Computed values

HSE06 hybrid DFT predicts that RuPSe in #14 has a unit cell volume of 192.3 Å³, a number of atoms in the cell of 12 and a volume per atom of 16.03 Å³.

DFT-LDA gives CuNiAl₂ in #123 a unit-cell volume of 47.16 Å³ and a number of formula units Z of 1.

SevenNet-l3i5 (machine-learned potential) gives TaCoGe in #186 a volume of the unit cell of 87.47 Å³ and a number of formula units Z of 2.

SevenNet-0 (machine-learned potential) predicts that AuFeSe₂ in #160 has a unit cell volume (hexagonal axes) of 282.1 Å³ and a number of atoms in the cell of 12.